DFT results

PtCoGa [P-1, #2] by PBEsol+DMFT => electronic specific heat coefficient 32.22 mJ/(mol K²)
Y2Pd5Ag [Pbam, #55] by r²SCAN => energy above the convex hull 0.0 meV per atom, crystal binding energy relative to isolated atoms 4.78 eV atom⁻¹, Fermi-level density of states 0.18 per eV per atom, bare linear specific-heat coefficient γ_b 3.28 mJ/(mol K²), mass density 9.72 g/cm^3
Hf2MoSiC4 [P3m1, #156], uniaxial strain ∥ [1-100]: +2.25% by PBEsol+DMFT => electronic specific heat coefficient 5.896 mJ/(mol K²)
Ti12SnBi3 [Pmmm] by r²SCAN => energy above the convex hull 4 meV per atom, crystal binding energy relative to isolated atoms 4.37 eV atom⁻¹, Fermi-level density of states 0.76 per eV per atom, bare linear specific-heat coefficient γ_b 28.6 mJ/(mol K²), mass density 7.36 g/cm^3, E_form (SOC) -0.199 eV atom⁻¹
Ba3Pd6Sb2As [P-3m1] by r2SCAN+rVV10 => energy above the convex hull 79 meV per atom, crystal binding energy relative to isolated atoms 4.27 eV atom⁻¹, Fermi-level density of states 0.51 per eV per atom, bare linear specific-heat coefficient γ_b 14.5 mJ/(mol K²), mass density 7.37 g/cm^3, E_form (SOC) -0.769 eV atom⁻¹
EuAl2Se4 [Cccm, #66] by r2SCAN+rVV10 => vibrational contribution to the entropy at 50 K 35.0 J/(mol K), vibrational contribution to the entropy at 100 K 93.8 J/(mol K), vibrational contribution to the entropy at 200 K 182.7 J/(mol K), vibrational contribution to the entropy at 298 K 244.3 J/(mol K), vibrational contribution to the entropy at 600 K 360.5 J/(mol K), vibrational contribution to the entropy at 1000 K 448.7 J/(mol K)
NbTcSi [P-62m] by r2SCAN, harmonic, at constant volume => harmonic vibrational heat capacity at 298 K calculated with r2SCAN 65.7 J/(mol K)
a-Co0.71Ta0.18Si0.11 by r²SCAN (remark: a learned potential made the glass) => vibrational contribution to the entropy at 300 K 3.67 k_B per atom, ZPE 36.8 meV per atom
Cs3RbMn2Br9 [P-3m1, #164] by r2SCAN+U+rVV10 => energy above the convex hull 55 meV per atom, Fermi-level density of states 0.17 per eV per atom, bare linear specific-heat coefficient γ_b 5.9 mJ/(mol K²), mass density 4.06 g/cm^3
IrNiO4 (110) [I41md, #109], 8.8 Å thick film by PBEsol+DMFT => electronic specific heat coefficient 15.372 mJ/(mol K²)
YAuIn2 [P4/mmm, #123] by r²SCAN => energy above the convex hull 96 meV per atom, crystal binding energy relative to isolated atoms 3.67 eV atom⁻¹, Fermi-level density of states 0.43 per eV per atom, bare linear specific-heat coefficient γ_b 4.08 mJ/(mol K²), mass density 9.43 g/cm^3, E_form (SOC) -0.587 eV atom⁻¹
Hf2FeCo2IrAl2 [P-4m2] by r²SCAN => energy above the convex hull 51 meV per atom, crystal binding energy relative to isolated atoms 5.76 eV atom⁻¹, Fermi-level density of states 0.25 per eV per atom, bare linear specific-heat coefficient γ_b 4.72 mJ/(mol K²), mass density 11.37 g/cm^3, E_form (SOC) -0.615 eV atom⁻¹
GdScS3 [Pnma, #62] by r²SCAN => vibrational contribution to the entropy at 50 K 15.5 J/(mol K), vibrational contribution to the entropy at 100 K 48.0 J/(mol K), vibrational contribution to the entropy at 200 K 107.5 J/(mol K), vibrational contribution to the entropy at 298 K 151.0 J/(mol K), vibrational contribution to the entropy at 600 K 234.0 J/(mol K), vibrational contribution to the entropy at 1000 K 297.0 J/(mol K)
Ca2AgRuO6 [R3] by r²SCAN => constant-volume heat capacity at 50 K 32 J/(mol K), constant-volume heat capacity at 100 K 87 J/(mol K), constant-volume heat capacity at 200 K 166 J/(mol K), constant-volume heat capacity at 298 K 202 J/(mol K), constant-volume heat capacity at 600 K 236 J/(mol K), constant-volume heat capacity at 1000 K 244 J/(mol K)
La6PdAl2 [P-62m] by r²SCAN => energy above the convex hull 57 meV per atom, crystal binding energy relative to isolated atoms 4.23 eV atom⁻¹, Fermi-level density of states 1.11 per eV per atom, bare linear specific-heat coefficient γ_b 23.58 mJ/(mol K²), mass density 6.01 g/cm^3
NbCo4Al3 [I4/mmm, #139] by PBEsol+DMFT => electronic specific heat coefficient 36.160 mJ/(mol K²)
Sc2IrPdAl4 [Amm2, #38] by r²SCAN => energy above the convex hull 40 meV per atom, crystal binding energy relative to isolated atoms 5.06 eV atom⁻¹, Fermi-level density of states 0.53 per eV per atom, bare linear specific-heat coefficient γ_b 10.08 mJ/(mol K²), mass density 5.98 g/cm^3, E_form (SOC) -0.856 eV atom⁻¹
YbAc2Mg [Fm-3m, #225] by r²SCAN => energy above the convex hull 0.0 meV per atom, crystal binding energy relative to isolated atoms 2.76 eV atom⁻¹, Fermi-level density of states 0.73 per eV per atom, bare linear specific-heat coefficient γ_b 6.88 mJ/(mol K²), mass density 7.26 g/cm^3, E_form (SOC) -0.060 eV atom⁻¹
LaCu3Rh4O12 [Im-3, #204] by r²SCAN => vibrational contribution to the entropy at 50 K 18 J/(mol K), vibrational contribution to the entropy at 100 K 82 J/(mol K), vibrational contribution to the entropy at 200 K 234 J/(mol K), vibrational contribution to the entropy at 298 K 370 J/(mol K), vibrational contribution to the entropy at 600 K 668 J/(mol K), vibrational contribution to the entropy at 1000 K 910 J/(mol K)
Sr2IrRhIn4 [Amm2] by PBEsol+DMFT => electronic specific heat coefficient 10.520 mJ/(mol K²)
Ti3Cu2Zn [P4/mmm, #123] by r²SCAN => energy above the convex hull 50 meV per atom, crystal binding energy relative to isolated atoms 4.02 eV atom⁻¹, Fermi-level density of states 0.40 per eV per atom, bare linear specific-heat coefficient γ_b 5.64 mJ/(mol K²), mass density 6.31 g/cm^3
ScRu6Ga5 [Immm] by r²SCAN => energy above the convex hull 0.0 meV per atom, crystal binding energy relative to isolated atoms 5.09 eV atom⁻¹, Fermi-level density of states 0.73 per eV per atom, bare linear specific-heat coefficient γ_b 20.8 mJ/(mol K²), mass density 9.92 g/cm^3
C49 titanium disilicide (TiSi2) [Cmcm, #63] by PBEsol+DMFT => electronic specific heat coefficient 1.815 mJ/(mol K²); vs measured: TiSi2 (face-centred orthorhombic, Fddd): Sommerfeld coefficient = 3.36 mJ/(mol K²) (single crystal, low-temperature heat capacity)
CaMgAg [C2/m, #12] by r²SCAN => energy above the convex hull 29 meV per atom, crystal binding energy relative to isolated atoms 2.46 eV atom⁻¹, Fermi-level density of states 0.52 per eV per atom, bare linear specific-heat coefficient γ_b 3.66 mJ/(mol K²), mass density 3.75 g/cm^3